{"formula": "TbY2AuZn2", "sg": "No. 164", "xc": "PET-OMat-S (machine-learned potential)", "unit-cell volume [Å³]": 138.5, "number of atoms in the cell": 6, "volume per atom [Å³]": 23.09}
{"formula": "CaYSi4", "sg": "No. 71", "xc": "r2SCAN", "volume of the unit cell [Å³]": 237.5, "number of atoms in the cell": 12}
{"formula": "Sn2Ge2TeSe3", "sg": "No. 6", "xc": "rev-vdW-DF2", "conventional cell volume (8 atoms) [Å³]": 212.1}
{"formula": "Li6Mn9Rh7O32", "sg": "No. 166", "xc": "r²SCAN+U", "conventional cell volume (hexagonal axes) [Å³]": 1714, "number of atoms in the cell": 162}
{"formula": "Sc4Ni2Hg5", "sg": "No. 10", "xc": "r2SCAN", "conventional cell volume (Z = 1) [Å³]": 216.1, "volume per atom [Å³]": 19.65}
{"formula": "cristobalite-like GeSe2", "sg": "I-42d", "xc": "PBE", "unit cell volume (Z = 4) [Å³]": 355.3}
{"formula": "CaCo2O4", "sg": "Pmmn", "xc": "PET-MAD-S 1.6 (machine-learned potential)", "volume of the unit cell [Å³]": 297.9, "number of formula units Z": 4, "volume per atom [Å³]": 10.64}
{"formula": "RuIn2", "sg": "No. 123", "xc": "r²SCAN-L", "volume of the unit cell (Z = 1) [Å³]": 64.55}